Calculated properties

According to r2SCAN meta-GGA, Bi2GeO5 (Cmc2_1, No. 36) (-3.6% [010] uniaxial strain) (remark: doubtful) has a harmonic mean of the directional hole effective masses of 1.674 m₀.
At the HSE06 hybrid DFT level, pyrite-type SiN2 (-1.2% [001] uniaxial strain) (remark: doubtful) shows a harmonic mean of the directional hole effective masses of 0.671 m₀.
At the optB88-vdW level, Sn2TiS3Se3 (P3m1) shows a harmonic mean of the directional hole effective masses of 0.779 m₀.
According to r2SCAN meta-GGA, In4PAs3 (P3m1) has a harmonic mean of the directional hole effective masses of 0.073 m₀.
According to r2SCAN meta-GGA, PbHg2S3 (Cc, No. 9) has a harmonic mean of the directional hole effective masses of 0.974 m₀.
According to r2SCAN+rVV10, MnZrF6 (R-3, No. 148) (remark: doubtful) has a harmonic mean of the directional hole effective masses of 1.886 m₀.
At the PBEsol+D3 level, C12H16CdN2O8 (C2/m, No. 12) (remark: doubtful) shows a harmonic mean of the directional hole effective masses of 4.707 m₀.
At the r2SCAN meta-GGA level, BeMg3SeTe3 (P3m1) shows a harmonic mean of the directional hole effective masses of 0.500 m₀.
At the MS1 level, NaFeF6 (R-3, No. 148) shows a harmonic mean of the directional hole effective masses of 4.057 m₀ and a largest single-site spin moment (m_max) of 2.359 μ_B.
According to r2SCAN+D3(BJ), C8H26Al2N4 (P-1) (at 6 GPa) has a harmonic mean of the directional hole effective masses of 2.830 m₀.
According to TM, La2CCl2 (P-3m1, No. 164) has a harmonic mean of the directional hole effective masses of 2.092 m₀.
According to r2SCAN meta-GGA, K2CdSiS3Te (Cm, No. 8) (remark: doubtful) has a harmonic mean of the directional hole effective masses of 1.083 m₀.
At the r2SCAN meta-GGA level, CaPbMo2O8 (I-4, No. 82) shows a harmonic mean of the directional hole effective masses of 1.865 m₀.
At the HSE06 hybrid DFT level, Ag2ZnSiSe3S (P1, No. 1) (remark: doubtful) shows a harmonic mean of the directional hole effective masses of 0.837 m₀.
At the r2SCAN meta-GGA level, AcSBr (P4/nmm) shows a harmonic mean of the directional hole effective masses of 0.925 m₀.
According to r2SCAN+rVV10, C20H16Br2 (P-1, No. 2) ((001) plane strained biaxially by +1.6%, remaining dimensions unchanged) (remark: doubtful) has a harmonic mean of the directional hole effective masses of 5.543 m₀.
Measurements on unstrained ZnS (phase not stated) find a hole mass of 0.58 m_e (300 K, zincblende and wurtzite not distinguished). At the GGA-PBEsol level, ZnS (P3m1, No. 156) ((11-20) plane strained biaxially by -2.4%, remaining dimensions unchanged) shows a harmonic mean of the directional hole effective masses of 0.393 m₀, an energy relative to the unstrained structure of 14.38 meV/atom and an avg. in-plane stress (+ = tension) of -4.845 GPa.
At the HSE12+SOC level, BaSbSe2F (P2_1/c, No. 14) (remark: doubtful: differences from other cells or methods may come from unequal k-meshes, smearings or other settings) shows a harmonic mean of the directional hole effective masses of 1.651 m₀.
At the GGA-PBEsol level, Rb2Sc2F4BrCl3 (I4mm) shows a harmonic mean of the directional hole effective masses of 1.848 m₀, a shear modulus (VRH average) of 22.71 GPa, a Young's modulus (Voigt–Reuss–Hill average) of 57.99 GPa, a highest Gamma-point phonon wavenumber of the calculated cell of 566.4 cm^-1, a ΔH_mix relative to RbScF2Cl2 (P4/mmm) and RbScF2Br2 (P4/mmm) of 1.885 meV/atom and a Hill-averaged Poisson ratio of 0.277.
According to WC, Pb2ZrSnO6 (Pmm2, No. 25) (remark: doubtful) has a harmonic mean of the directional hole effective masses of 1.754 m₀.
At the PBEsol+U level, Cu2InAlO4 (P2/m) (+1% biaxial strain in the (100) plane) (remark: doubtful) shows a harmonic mean of the directional hole effective masses of 2.463 m₀.
At the GGA-PBEsol level, B5PAs4 (R3m, No. 160) shows a harmonic mean of the directional hole effective masses of 0.242 m₀.
According to r2SCAN+D4, MgCd3STe3 (R3m, No. 160) has a harmonic mean of the directional hole effective masses of 0.276 m₀.
At the GGA-PBEsol level, Rb4H3I (Pm-3m, No. 221) shows a harmonic mean of the directional hole effective masses of 1.721 m₀, a shear modulus (VRH average) of 6.84 GPa, a Young's modulus (Voigt–Reuss–Hill average) of 17.14 GPa, a highest Gamma-point phonon wavenumber of the calculated cell of 382.4 cm^-1, a Hill-averaged Poisson ratio of 0.254 and a longitudinal acoustic velocity (polycrystalline average) of 2.787 km/s.
At the GGA-PBEsol level, Ca2MgSe3 (Immm, No. 71) shows a harmonic mean of the directional hole effective masses of 0.375 m₀, a shear modulus (VRH average) of 35.10 GPa, a Young's modulus (Voigt–Reuss–Hill average) of 86.91 GPa, a median of the energy distribution of optical transitions of 5.452 eV and a Hill-averaged Poisson ratio of 0.238.
According to AM05+U, MgCd2ZnS4 (R3m) has a harmonic mean of the directional hole effective masses of 0.458 m₀.
According to r2SCAN meta-GGA, CdAlPS (R3m) has a harmonic mean of the directional hole effective masses of 0.375 m₀, a shear modulus (VRH average) of 33.05 GPa, a Young's modulus (Voigt–Reuss–Hill average) of 86.51 GPa, an elastic stiffness constant C11 of 123.1 GPa and an elastic stiffness constant C12 of 49.29 GPa.
According to r2SCAN+D3(BJ), C2N2O6S2 (C2/c, No. 15) (pressurized to 1.5 GPa) (remark: doubtful) has a harmonic mean of the directional hole effective masses of 7.200 m₀.
At the HSE06 hybrid DFT level, RbNaTeCl6 (P312, No. 149) (remark: doubtful) shows a harmonic mean of the directional hole effective masses of 4.849 m₀.
According to PBEsol+D3, CaHgAs (C2/m, No. 12) (remark: doubtful: the gap is so narrow that the bands may be inverted) has a harmonic mean of the directional hole effective masses of 0.231 m₀.
According to TASK, CaAl2Se2S2 (P-4, No. 81) has a harmonic mean of the directional hole effective masses of 1.618 m₀.
At the GGA-PBEsol level, ordered In0.5Al0.5Se (Pnma, No. 62) shows a harmonic mean of the directional hole effective masses of 0.723 m₀, a shear modulus (VRH average) of 11.98 GPa, a Young's modulus (Voigt–Reuss–Hill average) of 29.95 GPa, a Hill-averaged Poisson ratio of 0.250 and a longitudinal acoustic velocity (polycrystalline average) of 2.755 km/s.